According to r2SCAN+rVV10, Hf(0001) deposited on TiSi(210) has a spacing of 2.05 Å.
At the r2SCAN+rVV10 level, Zn(0001) on TiO2(100) (rutile structure) shows a spacing of 2.51 Å.
At the r2SCAN+rVV10 level, Pt(001) deposited on ZnO(10−10) shows a spacing of 1.96 Å.
According to r2SCAN+rVV10, Ta(110) deposited on corundum-structured Al2O3(01−12) has a spacing of 2.05 Å.
According to r2SCAN+rVV10, Pt(111) on C(110) (diamond structure) has a spacing of 1.86 Å.
At the r2SCAN+rVV10 level, Mo(110) deposited on TiO2-terminated BaTiO3(001) shows a spacing of 1.84 Å.
At the r2SCAN+rVV10 level, Rh(111) deposited on CaZrO3(001) shows a spacing of 1.77 Å.
According to r2SCAN+rVV10, Mo(110) on SnO2(100) (rutile structure) (remark: the interface didn't stay intact) has a spacing of 1.26 Å.